Simulation summary

formula  symmetry  functional  remark  result
c-BAs  -  GGA-PBE  -  unit cell volume 111.7 Å³; number of formula units Z 4
monoclinic Re2S3Se  Pm  r²SCAN+rVV10  -  unit-cell volume (6 atoms) 111.2 Å³
cubic MgIn3  Pm-3m  r²SCAN  -  volume of the unit cell 96.77 Å³; number of atoms in the cell 4
Zr2Ni2GaSb  I-42d  r²SCAN  -  unit cell volume 432.1 Å³; number of formula units Z 4
rhombohedral Y4CuAg2In  R-3m  SOGGA  -  cell volume V (hexagonal axes, 24 atoms) 546.3 Å³
cubic TaMo3C4  Pm-3m  r²SCAN  -  unit-cell volume (Z = 1) 84.76 Å³
monoclinic AlTaO4  C2/m  SevenNet-0 (machine-learned potential)  -  unit cell volume 290.4 Å³; number of formula units Z 4
orthorhombic Y6Rh4Zn5Au  Amm2  PET-OMAD-S (machine-learned potential)  -  volume of the conventional unit cell 632.5 Å³; number of atoms in the cell 32; volume per atom 19.77 Å³
orthorhombic RuCoCu2Al2  Fmm2  PET-OMat-S (machine-learned potential)  doubtful: it relaxed to a cell whose proportions differ from the given one's by over 8%  cell volume 320.2 Å³; number of atoms in the cell 24; volume per atom 13.34 Å³
tetragonal Co3Cu2Be2Ga2  I4/mmm  r²SCAN  -  cell volume V (18 atoms) 189.0 Å³
chalcopyrite CuGaSe2  -  LDA  -  volume of the unit cell (Z = 4) 335.6 Å³; volume per atom 20.97 Å³
triclinic CaCO3  P1  r²SCAN  -  unit cell volume (10 atoms) 118.5 Å³
monoclinic ZrTi3Si4  Pm  GGA-PBE  -  cell volume 125.5 Å³; number of formula units Z 1
tetragonal HgIn2SnP4  P-42m  GGA-PBEsol  -  volume of the unit cell 201.7 Å³; number of formula units Z 1; volume per atom 25.21 Å³
Co2FeAl  Fm-3m  HSE  -  cell volume V 184.0 Å³; number of atoms in the cell 16
CaCo6Ge6  Immm  r²SCAN  -  unit cell volume (26 atoms) 350.5 Å³